Compound; Symmetry; Case; Method; Result
Cd5Mn3K2P6; R3m, No. 160; -; r2SCAN+rVV10; "D_calc 4.56 g/cc; E_coh per atom 2.89 eV per atom"
SiTe2; C222, No. 21; -; HSE; theoretical minimum direct band gap 1.37 eV
Na7S2Cl3; P3m1, No. 156; -; r2SCAN+rVV10; "D_calc 1.83 g/cc; E_coh per atom 3.14 eV per atom"
fluorite-type Al2Pt; Fm-3m, No. 225; +0.8% (110) biaxial strain; EAM (force field); "ΔE vs. the undeformed cell -0.655 meV per atom; average in-plane normal stress (+ tensile, − compressive) -0.809 GPa"